Simulation summary

gallium sulfide GaS2 (space group P-1) / r²SCAN+rVV10 / Vzz(Ga): -7.22 ×10²¹ V/m² / electric field gradient asymmetry η at the gallium nucleus: 0.59 / magnitude of the Ga quadrupole coupling constant: 29.9 MHz / max. NQR freq. (Ga): 15.8 MHz
Nb-V-W compound NbV2W (space group Fm-3m) / r2SCAN / unscreened free-carrier plasma energy ħω_p: 7.85 eV / lowest plasmon energy ħω_pl: 11.08 eV / total solar absorptance of an opaque surface: 35 % / luminous transmittance T_lum for a 10 nm thin film: 16 % / interband ε2 averaged over 800–2500 nm: 16
Fe5Co2Al7 (space group C2/m), double counting: fixed, bands: r2scan, kelvin: 600 / r²SCAN+DMFT at 600 K with a fixed double counting / relative DMFT spectral weight of the magnetic ions at the poorer gap edge (taken as 0 for no gap or a gap set by a wide band): 0.00 %
Sn2Sb2Te2Se3 (space group Cm) / r2SCAN / mass per unit volume: 5.839 g/cc / average nearest-neighbor distance ⟨dNN⟩: 2.781 angstrom / unit-cell edge length a: 13.39 angstrom / lattice constant b: 6.041 angstrom / c: 9.540 angstrom / conventional unit cell angle β: 134.2 degrees
Cl6LiRbSb (space group P312) / r²SCAN+rVV10 shifted to the HSE06 gap / calculated optical absorption onset relative to Eg: 0.12 eV / energy at which direct absorption first reaches 10 per micrometre: 4.51 eV / α at 589 nm (direct transitions only): 0.00 per μm / theoretical maximum power conversion efficiency of a 0.5 μm thick solar cell from direct absorption: 3.8 %
strontium lanthanum nickel oxide SrLa3Ni2O8 (space group Amm2) / r²SCAN+U / b-axis hole effective mass: 0.28 m_0 / mh* (∥ a): 2.0 m_0 / m*h,∥c: 4.2 m_0
Mg3Pd4 (space group R-3) / r2SCAN / average net Bader charge per Mg atom: 1.59 e / average net Bader charge per Pd atom: -1.19 e
rubidium zinc telluride Rb2Zn2Te3 (space group C2/m) / r²SCAN+rVV10 / calculated bandgap energy: 0.8 eV
HfZrTi2O8 (space group Cm) / SevenNet-0 (machine-learned potential) / formation energy per atom: -3.2 eV atom⁻¹
Sr6TeSe5 (space group C2/m), electrons / HSE06 + SOC / 600 K Seebeck coefficient when doped to 1e+18 carriers per cubic centimeter: -574 μV/K / 600 K Seebeck coefficient when doped to 1e+19 carriers per cubic centimeter: -377 μV/K / 600 K Seebeck coefficient when doped to 1e+20 carriers per cubic centimeter: -188 μV/K / 600 K Seebeck coefficient when doped to 1e+21 carriers per cubic centimeter: -51 μV/K
cesium cadmium tin selenide Cs2CdSn3Se8 (space group P2_12_12_1), vacancy on the Se sublattice (V_Se), crystallographic site 4a located at 0.03, 0.87, 0.46 / DD-RSH-CAM (remark: further charges may be stable) / ε(2+/0) − Ev: 0.68 eV / Ec − ε(2+/0): 1.92 eV
cesium holmium sulfide CsHoS2 (space group R-3m) / r²SCAN+rVV10 / maximum phonon frequency: 295 1/cm / maximum longitudinal phonon frequency at the Gamma point: 295 1/cm / mean phonon frequency: 154 1/cm / Debye characteristic temperature from the first moment of the phonon spectrum: 296 K / widest phononic band gap: 34 1/cm / zero-point energy correction: 28.7 meV atom⁻¹
La-Pd-Sn compound LaPdSn (space group P31m), neutral vacancy on the Pd sublattice (V_Pd) (next to 3 La and 6 Sn), simulation box of 27 atoms / HSE12s / D(E) averaged from about 0.4 eV below to about 0.4 eV above EF: 0.375 states/eV per atom
Mg-Ga-Al compound Mg6Ga10Al (space group P-31m) / r2SCAN / Im ε_inter at ħω = 0.5 eV: 225 / Im ε_inter at ħω = 0.75 eV: 113 / Im ε_inter at ħω = 1 eV: 62 / Im ε_inter at ħω = 1.25 eV: 49 / Im ε_inter at ħω = 1.5 eV: 39 / Im ε_inter at ħω = 2 eV: 23
CaFeOS (space group P6_3mc) / r2SCAN / electron effective mass in the ab plane: 1.0 m_0 / me* along c: 2.4 m_0
cesium rhenium oxide Cs3ReO5 (space group Cmcm), p-type transport / HSE06 + SOC (remark: The holes are so heavy that they may hop rather than move in bands, which the calculation assumes) / 900 K Seebeck coefficient when doped to 1e+18 carriers per cubic centimeter: 848 μV/K / 900 K Seebeck coefficient when doped to 1e+19 carriers per cubic centimeter: 650 μV/K / 900 K Seebeck coefficient when doped to 1e+20 carriers per cubic centimeter: 451 μV/K / 900 K Seebeck coefficient when doped to 1e+21 carriers per cubic centimeter: 251 μV/K
Cl3I4Sb3Se (space group P3m1), 121Sb Mössbauer spectrum / r²SCAN+rVV10 / Sb isomer shift relative to InSb: -8.93 mm/s / signed quadrupole coupling constant (QCC) of Sb: 6.21 mm/s / Vzz(Sb): -14.2 ×10²¹ V/m² / electric field gradient asymmetry η at the antimony nucleus: 0.10
TiMnTe4 (space group P-3m1), neutral Ti vacancy, 24-atom cell / rVV10 / D(E) averaged from about 0.4 eV below to about 0.4 eV above EF: 0.624 states/eV per atom / spin polarization around the Fermi energy: -8.61 % / net magnetic moment of the simulation cell (spin only): 11.46 μ_B / highest spin moment of any atom: 3.129 μ_B
Ba-Ir-Sn compound BaIr2Sn2 (space group I4/mmm), (100) surface plane, t_film = 6.7 Å / optB88-vdW / D(E) averaged from about 0.2 eV below to about 0.2 eV above EF: 0.563 states/eV per atom
lead indium protactinium telluride Pb2In3PaTe6 (space group C2/m) / r2SCAN / bandgap (r2SCAN, SOC not included): 0.51 eV
Ca2Ni2Cu (space group Immm) / r²SCAN+rVV10 / mean atomic volume: 18 A^3/atom
Rh-Ga-Sn compound Rh5GaSn2 (space group Pbam) / r2SCAN / Im ε_inter at ħω = 3 eV: 12 / Im ε_inter at ħω = 5 eV: 7.9
rhombohedral I3Sb (space group R-3), interstitial Li atom (Li_i) / HSE06 (remark: further charges may be stable) / ε(+/0) − Ev: 2.22 eV / Ec − ε(+/0): 0.39 eV
strontium iron molybdenum oxide Sr4Fe3MoO12 (space group P4/mmm) / r²SCAN+U / magnitude of the Mo quadrupole coupling constant: 0.504 MHz / max. NQR freq. (Mo): 0.151 MHz
HLaO (space group P4/nmm) / HSE06 / calculated bandgap energy: 3.4 eV
BeCd3S2Te2 (space group Fmm2) / PET-OMAD-S (machine-learned potential) / GH: 19.53 GPa / Young's modulus E in the Hill approximation: 52.18 GPa / VRH Poisson's ratio: 0.336 / vL (polycrystal): 3.844 km s⁻¹ / shear sound speed (polycrystalline): 1.912 km s⁻¹ / θD from elastic constants: 216.0 K
Ra2GdSbO6 (space group Fm-3m) / HSE06 / calculated Eg^dir: 5.25 eV / calculated fundamental gap including spin–orbit effects: 5.26 eV
Sr-Cu-Al compound Sr2Cu3Al6 (space group P-62m) / r2SCAN / spectral width of the indefinite-permittivity range: 0.00 eV / interband ε2 averaged over 800–2500 nm: 53
La-Pd-Zn-Sn compound La2Pd2ZnSn (space group Pmc2_1) / rev-vdW-DF2 / calculated bandgap energy: 0.0 eV
zirconium copper selenide Zr6CuSe2 (space group P-62m) / r2SCAN / Zr 4d contribution to N(EF) in states per eV per Zr atom: 0.57 / Cu 3d contribution to N(EF) in states per eV per Cu atom: 0.22 / Se 4p contribution to N(EF) in states per eV per Se atom: 0.039
Y2Rh2Sn3 (space group C2/m) / HSE06 / calculated bandgap energy: 0.0 eV
Ni-In compound Ni2In3 (space group P-3m1) / MACE-MPA-0 (machine-learned potential) / lowest Γ-point phonon frequency excluding acoustic modes (imaginary reported as negative): 97.11 1/cm